1. gallium(II) sulfide in Pnnm, No. 58: DFT-PBEsol volume of the unit cell (Z = 4) 160.4 Å³
2. SiTe in R-3m: r2SCAN+rVV10 unit cell volume (hexagonal axes) 310.2 Å³, number of formula units Z 6, volume per atom 25.85 Å³
3. Bi5AsSe3Te3 in P3m1, No. 156: rVV10 cell volume V (Z = 1) 387.3 Å³
4. AuCuAlInTe4 in C2: PET-OMat-S (machine-learned potential) cell volume 497.4 Å³, number of formula units Z 2
5. Lu2YLa3Se3S3 in Cm, No. 8: PET-MAD-S 1.6 (machine-learned potential) conventional cell volume (Z = 2) 581.2 Å³
6. RbKNaSb in F-43m: DFT-PBEsol unit-cell volume (16 atoms) 538.2 Å³
7. VBiSiO6 in P21/c, No. 14: r2SCAN+rVV10 cell volume V 945.4 Å³, number of atoms in the cell 72, volume per atom 13.13 Å³
8. InGeTe3 in P-31m: HSE06+D3(BJ) unit cell volume (10 atoms) 296.5 Å³, volume per atom 29.65 Å³
9. Fe2Co3 in R-3m: DFT (r2SCAN) conventional cell volume (hexagonal axes) 169.4 Å³, number of atoms in the cell 15, volume per atom 11.29 Å³
10. Cd2BaS3 in Immm, No. 71: HSEsol volume of the unit cell (Z = 2) 282.3 Å³, volume per atom 23.52 Å³
11. AlPd4La in Cmmm, No. 65: DFT-PBEsol volume of the unit cell 212.5 Å³, number of atoms in the cell 12, volume per atom 17.70 Å³
12. W2Sc2Ba3O12 in Pn-3m, No. 224: DFT (r2SCAN) conventional cell volume (38 atoms) 532.8 Å³, volume per atom 14.02 Å³
13. Ba3SnO in Imma: r2SCAN+rVV10 unit-cell volume 642.8 Å³, number of atoms in the cell 20
14. monoclinic zinc tungstate: PET-MAD (a learned potential that was trained on r2SCAN), at its own relaxed structure and not DFT's conventional cell volume (Z = 2) 131.2 Å³
15. Cu4BaP2 in Cmmm, No. 65: r2SCAN+SOC unit cell volume (14 atoms) 242.0 Å³, volume per atom 17.29 Å³
16. In6ZnGeN8 in P3m1, No. 156: DFT-PBE unit cell volume 237.6 Å³, number of atoms in the cell 16, volume per atom 14.85 Å³